DFT results

| compound | space group | method | result |
|---|---|---|---|
| Co3NiSi4 | R3, #146 | r2SCAN | conventional cell volume (hexagonal axes) 255.4 Å³; number of formula units Z 3; volume per atom 10.64 Å³ |
| CdSnTe2 | P4/mmm, #123 | LDA | conventional cell volume 111.3 Å³; number of atoms in the cell 4 |
| LaGa3 | Pmmn | PBEsol | conventional cell volume (8 atoms) 166.9 Å³ |
| Zr2SnN | P63/mmc, #194 | r2SCAN | conventional cell volume (8 atoms) 138.4 Å³; volume per atom 17.30 Å³ |
| YCo3 | R-3m | PBE | conventional cell volume (hexagonal axes, 36 atoms) 523.8 Å³ |
| molybdenum dinitride (MoN2) | P63/mmc, #194 | mBEEF | conventional cell volume 56.31 Å³; number of atoms in the cell 6; volume per atom 9.384 Å³ |
| digallium tritelluride (Ga2Te3) | Cc, #9 | HSEsol | conventional cell volume 612.6 Å³; number of formula units Z 4; volume per atom 30.63 Å³ |
| Ta16B15 | C2, #5 | r2SCAN | conventional cell volume 718.0 Å³; number of atoms in the cell 62 |